DFT results

At the r2SCAN+rVV10 level, RbPbTaS₄ [P2₁/m] shows a volume of 29.2 Å^3/atom.
At the r²SCAN level, CaBiO₂At [I4mm] shows a volume of 22.3 Å^3/atom.
At the HSE level, La₂Ag₂O₅ [C2/m] (at 2 GPa) shows a volume of 14.9 Å^3/atom.
According to vdW-DF2, HfSbS₄ [C2/m] has a volume of 25.7 Å^3/atom.
According to r²SCAN, Re4S4Te3Se [R3m] (+1% biaxial strain in the (0001) plane) has a volume of 21.3 Å^3/atom.
According to r²SCAN, Al₄GeO₈ [C2/m] has a volume of 9.9 Å^3/atom.
At the HSE level, Pt₃Ni₂Au [P4/mmm] (at 2.5 GPa) (remark: doubtful) shows a volume of 14.3 Å^3/atom.
According to r2SCAN+U+rVV10, Fe₉Si₁₂B₃O₄₀NH₈ [P1] has a volume of 13.9 Å^3/atom.